First-principles data

zinc-blende cadmium sulfide (No. 216), temperature: 600, bands: hse06, doping: 21
functional: Boltzmann transport at a constant relaxation time (r2SCAN's bands fitted to HSE06's, with spin-orbit coupling)
maximum n-type power factor at 600 K (τ = 10 fs): 4.6 μW/(cm K²)
maximum n-type power factor along the best axis at 600 K (τ = 10 fs): 4.6 μW/(cm K²)
n-type power factor anisotropy at 600 K (best-axis peak over worst-axis value at the same doping): 1.0
p-type Seebeck coefficient S (CRTA, p = 10²¹ cm⁻³, T = 600 K): 122 μV/K
hole conductivity effective mass at p = 10²¹ cm⁻³ and 600 K: 0.90 mₑ
Fermi surface complexity factor at a hole concentration of 10²¹ cm⁻³ and 600 K: 4.1